Computed values

Task: estimate the DFT-r2SCAN result for CdO in Fm$\bar{3}$m.
Answer: net magnetic moment μ 0.00 μB per atom

Q: What does DFT-PBEsol give for Sr$_2$(CO$_3$)(SeO$_3$) in P2$_1$/m?
A: The V/N is 14.1 Å³/atom.

Task: estimate the DFT-PBE result for AlB2-type NbB$_2$.
Answer: ab-plane ρ × λ 6.238 10⁻¹⁶ Ω m² and c-axis resistivity scaling figure of merit (ρ$_{0λ}$) 6.042 10⁻¹⁶ Ω m²

Task: estimate the PBE+D3(BJ) result for a free-standing 2D crystal of CeOS in P3m1 (layer number N = 1).
Answer: cleavage energy E$_{cl}$ 0.52 J/m^2

Task: estimate the DFT-PBE result for CaAlTaO$_5$ in C2/c.
Answer: formation energy -3.04 eV per atom

Task: estimate the r2SCAN+rVV10 result for the (0001) surface plane of WSiO$_5$ in P321 (terminated at a different atomic plane) (remark: may be polar).
Answer: surface energy 2.39 J/m^2

Task: estimate the PET-OMAD-S+D3(BJ) (machine-learned potential) result for 2H-AlN (at p = 5 GPa).
Answer: isotropic average of the lattice thermal conductivity tensor at room temperature 378.2 W/(m K), phonon thermal conductivity κ$_{ph}$ in the plane normal to c at room temperature 389.8 W/(m K), κ$_L$ along the c axis at room temperature 355.0 W/(m K) and Tr(κ$_L$)/3 at room temperature with zero isotopic mass variance 378.8 W/(m K)
In experiments on AlN (P63mc), the thermal conductivity is 2.5 W/(cm K) (single crystal, 300 K, grown by sublimation). In experiments on AlN (P63mc) at ambient pressure, the thermal conductivity is 170 W/(m K) (manufacturer's data). In experiments on AlN (wurtzite, P63mc) at ambient pressure, the thermal conductivity is 2.85 W/(cm K), or 285 W/(m K) (300 K, highest measured value).

Task: estimate the DFT-r2SCAN result for ScS in P6$_3$/mmc.
Answer: lowest principal value of ρ$_e$-ph at room temperature from the r2SCAN functional 37.23 micro-ohm cm, ρ$_{max}$/ρ$_{min}$ over crystal directions in r2SCAN 2.86, r2SCAN electron-phonon resistivity at 77 K in the Ziman approximation 5.16 micro-ohm cm, r2SCAN relative temperature coefficient of the electron-phonon resistivity, d(ln ρ)/dT, at room temperature 0.386 % per K, r2SCAN Drude scattering time τ at room temperature 13.2 fs and ħω_p (r²SCAN) 2.80 eV

Task: estimate the r2SCAN+rVV10 result for LiSrSb in Pnma.
Answer: density ρ 4.41 g/cm^3, E$_{compound}$ − E$_{competing}$ phases -86 meV atom⁻¹ and crystal binding energy relative to isolated atoms 3.26 eV per atom

Q: What does PBEsol with the coupling to phonons give for NiHg in Pm$\bar{3}$m?
A: The electronic specific heat coefficient γ is 3.37 mJ/(mol K²).

Task: estimate the r2SCAN+rVV10 result for RbScInSe3 in C2/m.
Answer: E$_{compound}$ − E$_{competing}$ phases 34 meV atom⁻¹

Q: What does PBEsol+DMFT at 600 K with a fixed double counting give for Zr$_5$Fe$_2$H$_{12}$ in Cmmm (double counting: fixed, kelvin: 600)?
A: The magnetic-ion PDOS normalized to the total DOS at the poorer DMFT gap edge (0 when the gap is absent or determined by a wide band) is 0.0 %.

Task: estimate the HSEsol result for ordered Sr$_{0.25}$Ca$_{0.75}$S in R$\bar{3}$m.
Answer: formation energy -2.37 eV per atom

Q: What does r2SCAN+rVV10 give for LiCrVTe$_3$ in P$\bar{3}$1m?
A: The density ρ is 6.05 g/cm^3, the E$_{compound}$ − E$_{competing}$ phases is 24 meV atom⁻¹, the crystal binding energy relative to isolated atoms is 3.65 eV per atom and the DOS at E$_F$ is 0.07 per eV per atom.

Task: estimate the DFT-PBEsol result for AlNbO$_4$ in C2/c.
Answer: density ρ 5.420 g/cm^3, average nearest-neighbor distance 1.854 Å, lattice constant a 6.269 Å, b-axis length 10.06 Å, c-axis length 4.703 Å and lattice angle β of the conventional cell 130.6 degrees

Q: What does PET-MAD, harmonic, on a structure that the potential relaxed and DFT didn't give for ThB$_2$P$_2$O$_{10}$ in Pc?
A: The minimum optical mode frequency at Γ from a machine-learning force field (MLFF, imaginary modes negative) is 61 cm⁻¹, the ML-potential frequency of the top Gamma-point phonon excluding the LO shift is 1419 cm⁻¹, the phonon ω$_{min}$ over cell-doubling q (ML potential, < 0 if imaginary) is 26 cm⁻¹, the largest imaginary phonon frequency from a machine-learning potential (given as negative, 0 if none) is 0 cm⁻¹, the highest phonon frequency from a machine-learned interatomic potential is 1445 cm⁻¹ and the average phonon frequency from a machine-learning interatomic potential is 547 cm⁻¹.

Q: What does PET-OMAD-S (machine-learned potential) give for KLaS$_2$ in R$\bar{3}$m?
A: The incompressibility is 37 GPa.

Task: estimate the VASP (PBEsol) result for BAs doped to 10^15.7 cm⁻³ with silicon, grown at 1600 °C in 10^−1 bar of hydrogen with the anion chemical potential a fraction 1 of the way from the anion-poor to the anion-rich limit, and subsequently annealed at 1000 °C.
Answer: common logarithm of the number of holes per cubic centimeter 17.63, thermal ionisation energy of the acceptor 0.0444 eV, log10 of the compensating charge concentration in cm⁻³ 14.92, common logarithm of the solubility per cubic centimeter 20.52 and chemical-potential supersaturation -2.15 eV

Task: estimate the DFT-HSE06 result for K$_2$Mg$_3$SiAs$_4$ in C222.
Answer: calculated minimum vertical gap between the valence and conduction bands 2.02 eV

Task: estimate the DFT-r2SCAN result for Lu$_2$WO$_5$ in C2/m.
Answer: incompressibility 186 GPa

Q: What does DFT-PBEsol give for MgBe$_2$N$_2$ in P$\bar{3}$m1 (at p = 4.5 GPa)?
A: The lowest q = 0 optical phonon frequency ν$_{opt}$ (minus sign if imaginary) is 341.1 cm⁻¹, the isotropic average of the lattice thermal conductivity tensor at room temperature is 47.69 W/(m K), the phonon thermal conductivity κ$_{ph}$ in the plane normal to c at room temperature is 55.13 W/(m K), the κ$_L$ along the c axis at room temperature is 32.83 W/(m K) and the Tr(κ$_L$)/3 at room temperature with zero isotopic mass variance is 50.36 W/(m K).

Q: What does DFT-PBE give for chalcopyrite ZnSnP$_2$?
A: The isotropic shear modulus μ (Hill approximation) is 39.11 GPa, the modulus of elasticity (Hill average) is 97.87 GPa, the elastic constant C$_{11}$ is 99.89 GPa, the elastic constant C$_{12}$ is 48.02 GPa and the elastic constant C$_{13}$ is 48.02 GPa.

Task: estimate the DFT-HSE06 result for Li$_2$C$_2$O$_4$ in P2$_1$/c.
Answer: net magnetic moment μ 0.00 μB per atom

Task: estimate the DFT-r2SCAN result for NaNi$_2$As$_2$ in C2/m.
Answer: formation energy -0.40 eV per atom

Task: estimate the DFT-r2SCAN result for Zr$_3$Fe$_8$Si in R$\bar{3}$m.
Answer: V/N 14.2 Å³/atom

Q: What does DFT-r2SCAN give for Au$_3$Ga in Cmcm?
A: The V/N is 17.7 Å³/atom.

Task: estimate the DFT-PBEsol result for Th$_2$MgTe in Fm$\bar{3}$m.
Answer: calculated band-gap energy 0.00 eV

Q: What does DFT-PBEsol give for Li$_2$CN$_2$ in I4/mmm?
A: The incompressibility is 52 GPa.

Q: What does DFT-r2SCAN give for TbB$_2$ in P6/mmm?
A: The density ρ is 8.13 g/cm^3, the E$_{compound}$ − E$_{competing}$ phases is 19 meV atom⁻¹ and the DOS at E$_F$ is 0.30 per eV per atom.
In the lab, it shows a density of 8.34 g/cm³ (hexagonal, theoretical density).

Q: What does HSE06 with spin-orbit coupling give for WI$_6$ in P$\bar{3}$1m?
A: The signed inversion gap at the HSE06 level (positive if normal, negative if inverted) is -0.37 eV, the bandgap calculated using HSE06 with SOC is 0.00 eV and the topologically nontrivial band gap calculated with HSE06 is 0.00 eV.

Task: estimate the DFT-r2SCAN result for Nb2Si2C3 in I4/mmm.
Answer: formation energy 0.41 eV per atom

Q: What does optB88-vdW give for antifluorite K$_2$Te?
A: The lowest q = 0 optical phonon frequency ν$_{opt}$ (minus sign if imaginary) is 107.2 cm⁻¹.